{"compound": "Cl4 Cr1 Cs2 F2", "space_group": "C2/m, No. 12", "method": "r2SCAN+U+rVV10", "saturation magnetic polarisation Js [T]": 0.10}
{"compound": "SnO (001) with a Tl (0001) overlayer", "method": "r2SCAN+rVV10", "remark": "this method failed a lab check: a work of adhesion's change between two substrates", "interface separation energy [J/m2]": 0.430, "work of adhesion (lesser of the work of separation and twice the metal surface energy) [J/m2]": 0.430, "wetting angle [deg]": 94.8}
{"compound": "C16H10FNOS", "space_group": "P-1, No. 2", "method": "r2SCAN+rVV10", "N quadrupolar coupling magnitude [MHz]": 3.83, "N NQR frequency ν_NQR (highest line) [MHz]": 3.24, "main component Vzz of the EFG tensor at S [×10²¹ V/m²]": 22.2, "S quadrupolar asymmetry parameter ηQ": 0.98, "S quadrupolar coupling magnitude [MHz]": 37.3, "S NQR frequency ν_NQR (highest line) [MHz]": 21.4}
{"compound": "Sb55Se38Sn7 glass", "method": "r2SCAN+rVV10", "remark": "a learned potential made the glass", "harmonic lattice specific heat CV at 500 K [J g⁻¹ K⁻¹]": 0.234, "harmonic lattice specific heat CV at 600 K [J g⁻¹ K⁻¹]": 0.235}
{"compound": "As1 F6 Sn1 Tl1", "space_group": "P3, No. 143", "method": "r2SCAN+rVV10", "density of states effective mass for electrons [m0]": 4.3, "NC (300 K) [cm^-3]": 2.2e+20, "gap to the next-higher conduction band [eV]": 1.02, "effective mass (holes) [m0]": 4.5, "density of states effective mass of holes [m0]": 6.1, "VB effective density of states at room temperature [cm^-3]": 3.8e+20}
{"compound": "La2 O6 Sn1 Sr1", "space_group": "R3, No. 146", "method": "r2SCAN shifted to the HSE06 gap", "n⊥c (λ = 589 nm)": 2.00, "RI at 589 nm (along c)": 1.95}
{"compound": "hafnium zirconate", "space_group": "Pc, No. 7", "system": "Sc incorporated on the Hf sublattice adjacent to H at an interstitial site, modeled as an ordered alloy", "method": "PBE0", "binding energy of the complex (Sc_{Hf}^{×} + H_{i}^{•} -> (Sc_{Hf}–H_{i})^{•}, positive if bound) [eV]": 0.22, "binding energy of the complex (Sc_{Hf}′ + H_{i}^{•} -> (Sc_{Hf}–H_{i})^{×}, positive if bound) [eV]": 0.41, "binding energy of the complex (Sc_{Hf}′ + H_{i}′ -> (Sc_{Hf}–H_{i})′′, positive if bound) [eV]": -0.01}
{"compound": "Ge1 La1 N1 Ni2", "space_group": "Cmcm, No. 63", "method": "DFT-r2SCAN", "Im ε_inter at ħω = 0.5 eV": 59, "Im ε_inter at ħω = 0.75 eV": 37, "Im ε_inter at ħω = 1 eV": 28, "Im ε_inter at ħω = 1.25 eV": 24, "Im ε_inter at ħω = 1.5 eV": 24, "Im ε_inter at ħω = 2 eV": 14}
{"compound": "Y2Au2Pb", "space_group": "P42/mnm", "method": "DFT-r2SCAN", "electronic density of states at the Fermi level N(EF) [per eV per atom]": 0.28}
{"compound": "Ni3Cr2O8", "space_group": "C2221", "system": "at 600 K", "method": "r2SCAN+U", "cubic-to-harmonic force ratio in percent at classical thermal displacements": 24, "percent 4-phonon contribution to τ⁻¹ of heat-carrying phonons": 6, "Wigner coherence term as a percentage of total κL": 13}
{"compound": "Ag1 Fe1 O8 Se2", "space_group": "C2/m, No. 12", "system": "calculated at 300 K", "method": "r2SCAN+U", "lattice thermal conductivity along the a axis [W/mK]": 1.0, "lattice thermal conductivity κl in the c direction [W/mK]": 0.83}
{"compound": "K2Co(SeO4)2·2H2O", "space_group": "P-1, No. 2", "method": "r2SCAN+U", "formation energy from the elements [eV atom⁻¹]": -1.29}
{"compound": "Hf1 Ir1 Mn1 Ti1", "space_group": "F-43m, No. 216", "method": "DFT-r2SCAN", "CIE 1976 lightness": 81, "redness (a*)": 0.00, "colour coordinate b*": -4, "C* (CIELAB color)": 4}
{"compound": "Sm2SCl4", "space_group": "C2/c", "system": "electrons", "method": "r2SCAN + SOC", "S at carrier concentration 1e+18 cm⁻³ and T = 300 K [μV K⁻¹]": -671, "S at carrier concentration 1e+19 cm⁻³ and T = 300 K [μV K⁻¹]": -473, "S at carrier concentration 1e+20 cm⁻³ and T = 300 K [μV K⁻¹]": -279, "S at carrier concentration 1e+21 cm⁻³ and T = 300 K [μV K⁻¹]": -111}
{"compound": "RbKLiP", "space_group": "P63mc", "method": "DFT-HSE06", "minimum optical phonon frequency ω_min at the Γ point (imaginary modes negative) [cm-1]": 26.83}
{"compound": "Mo1 Se16 W7", "space_group": "P-6m2, No. 187", "method": "r2SCAN and r2SCAN+rVV10", "remark": "signs depend on the cell's orientation", "r22 (electronic contribution) [pm/V]": -0.04}
{"compound": "inverse spinel magnesium orthostannate", "space_group": "Imma, No. 74", "system": "N incorporated on the O sublattice, Wyckoff position 8i (0.23, 0.25, 0.0)", "method": "r2SCAN with HSE06 band edges", "emission bandwidth at room temperature for hole capture by a center of charge -1 [eV]": 0.63}
{"compound": "Al1 Ga1 O8 V2", "space_group": "Cm, No. 8", "method": "DFT (LDA)", "calculated direct band gap [eV]": 2.312}
{"compound": "Cr1 Ni6 Rh1", "space_group": "P-6m2, No. 187", "method": "r2SCAN + SOC", "spin magnetisation [T]": 1.09}
{"compound": "Al2 Si2 Sr1", "space_group": "P6_3/mmc, No. 194", "method": "DFT-r2SCAN", "reflectivity (450 nm) [%]": 50, "reflectivity (550 nm) [%]": 44, "reflectivity (633 nm) [%]": 42, "reflectivity (650 nm) [%]": 41}
{"compound": "Ge2 Ir3 Sc3 Si1", "space_group": "P-62m, No. 189", "method": "DFT-r2SCAN", "shortest Ir–Si distance [Å]": 2.48, "shortest Ir–Ge distance [Å]": 2.58, "shortest Sc–Si distance [Å]": 2.75}
{"compound": "InAlP2", "space_group": "I-42d", "system": "Al and In on each other's sites, charge: 0", "method": "DFT-r2SCAN", "E_f (close antisite pair) [eV]": 0.18}
{"compound": "B1 C1 Mg2 Ni6", "space_group": "Fm-3m, No. 225", "method": "DFT-r2SCAN", "calculated electronic band gap [eV]": 0.00}
{"compound": "Ca1 La4 Te8 Y3", "space_group": "R-3m, No. 166", "method": "r2SCAN+rVV10", "bare intraband plasma frequency ħω_p [eV]": 4.19, "unscreened plasma energy (minimum over polarisation directions) [eV]": 4.09, "lowest volume plasmon energy Ep [eV]": 14.99, "−ε1/ε2 at 633 nm": 0.15, "solar absorptance of an opaque sample [%]": 52, "visible transmittance T_vis at a film thickness of 10 nm [%]": 77}